[DFT (LDA)] ZrWO5 (No. 107): unit cell volume = 268.3 Å³, number of atoms in the cell = 14
[DFT-r2SCAN] Fe2CoAs (No. 216): unit cell volume (16 atoms) = 185.9 Å³, volume per atom = 11.62 Å³
[DFT-PBEsol] VCrN2 (No. 25): unit cell volume (Z = 1) = 32.22 Å³
[DFT-HSE06] D1a MoNi4: unit cell volume (10 atoms) = 112.4 Å³
[PET-OMat-S (machine-learned potential)] AgAlCl4 (No. 112): unit cell volume = 384.4 Å³, number of formula units Z = 2
[DFT-PBEsol] Co3ZnC (Pm-3m): unit cell volume (5 atoms) = 50.48 Å³, volume per atom = 10.10 Å³
[SCAN] NaTl-type LiAl: unit cell volume (Z = 8) = 254.6 Å³
[r2SCAN+rVV10] BaAu2SiSe4 (No. 20): unit cell volume (Z = 4) = 850.9 Å³
[DFT-r2SCAN] CoAgGaSe2S (No. 1) (remark: not the ground state): unit cell volume = 270.9 Å³, number of atoms in the cell = 12
[rev-vdW-DF2] KInSe2 (C2/c): unit cell volume = 2042 Å³, number of atoms in the cell = 64, volume per atom = 31.90 Å³
[GFN1-xTB (tight binding)] Al2PAs (No. 8): unit cell volume = 515.1 Å³, number of formula units Z = 6
[DFT-r2SCAN] SnSi8C (No. 8): unit cell volume = 381.5 Å³, number of atoms in the cell = 20
[SOGGA] TiTaNbAl (No. 216): unit cell volume = 266.0 Å³, number of atoms in the cell = 16
[DFT-r2SCAN] H2MnFeO4 (No. 26): unit cell volume (Z = 2) = 134.9 Å³
[DFT-r2SCAN] V36Rh17AlC18 (No. 187): unit cell volume (72 atoms) = 820.1 Å³
[DFT-r2SCAN] BaAs2O6 (No. 227): unit cell volume (Z = 8) = 859.0 Å³
[MACE-MPA-0 (machine-learned potential)] ZrSi4Ge5 (R3m): unit cell volume (hexagonal axes) = 684.9 Å³, number of formula units Z = 3
[DFT-r2SCAN] RbSbO3 (No. 221): unit cell volume (5 atoms) = 65.28 Å³
[PET-OMat-S (machine-learned potential)] Cd7Cu (No. 69): unit cell volume (32 atoms) = 677.2 Å³, volume per atom = 21.16 Å³
[DFT-PBEsol] Ba3SiI2 (No. 70): unit cell volume (96 atoms) = 4023 Å³
[DFT-r2SCAN] In2Ga2NP2As (No. 25): unit cell volume (Z = 1) = 166.0 Å³
[DFT-PBEsol] TiZr2NbO8 (No. 47) (remark: doubtful): unit cell volume (Z = 1) = 142.4 Å³, volume per atom = 11.87 Å³
[DFT-PBEsol] HfZr (No. 187): unit cell volume = 44.03 Å³, number of formula units Z = 1
[r2SCAN+rVV10] Ta2O5 (No. 165): unit cell volume = 531.3 Å³, number of formula units Z = 6
[DFT-r2SCAN] HfSc5Rh4In6 (No. 38): unit cell volume = 631.7 Å³, number of atoms in the cell = 32
[BLYP] Ta3Mn (No. 123): unit cell volume (Z = 1) = 67.19 Å³
[r2SCAN+D3] matlockite-type BaClF (P4/nmm): unit cell volume = 138.5 Å³, number of atoms in the cell = 6, volume per atom = 23.09 Å³
[DFT-r2SCAN] metacinnabar (HgS): unit cell volume = 208.4 Å³, number of atoms in the cell = 8
[DFT-PBE] B2 CoTi (Pm-3m): unit cell volume (2 atoms) = 26.21 Å³
[r2SCAN+rVV10] Na2YSbTe4 (P2/m): unit cell volume (8 atoms) = 249.4 Å³
[DFT-r2SCAN] Cs3Al2F9 (No. 160): unit cell volume (hexagonal axes, 42 atoms) = 765.2 Å³
[r2SCAN+D3(BJ)-ATM+SOC] Fr2S3 (Cmc21): unit cell volume (20 atoms) = 715.2 Å³